At the r2SCAN+U level, the bismuth iron oxide Bi2FeO5 (P42_12, no. 90) shows a magnetic moment of 0.38 μB per atom.

At the DFT-r2SCAN level, the potassium strontium beryllium fluoride K2SrBe2F8 (R-3m, no. 166) shows a magnetic moment of 0.00 μB per atom.